First-principles data

Calculations on VB on a Si(111) substrate with r2SCAN meta-GGA yield an interfacial energy γ of 1.97 J m⁻².
Calculations on Ta4Mn3Ba8O24 in P-3m1, #164 with r2SCAN+U yield a computed minimum direct band gap of 1.53 eV.
With r2SCAN meta-GGA, we obtain for Ta2CdBa3O9 in P-3m1, #164 a Bader partial charge averaged over Ba sites of 1.60 e, a Bader partial charge averaged over Cd sites of 1.35 e, a Bader partial charge averaged over Ta sites of 2.96 e and a Bader partial charge averaged over O sites of -1.34 e.
With r2SCAN meta-GGA, we obtain for Mg9Sc2La in R-3m, #166 a minimum Mg–Mg interatomic distance of 2.90 angstrom, a d_NN(Sc–Mg) of 3.36 angstrom and a d_NN(La–Mg) of 3.44 angstrom.